DFT results

NbCrF6 (I4/mmm) / r2SCAN+U / total magnetic moment per formula unit: 0.00 μB